Computed values

Task: estimate the r²SCAN+U result for a (010)-oriented surface of Ti₂ScO₅ (space group Cc).
Answer: adsorption energy of CO at a cation site -0.75 eV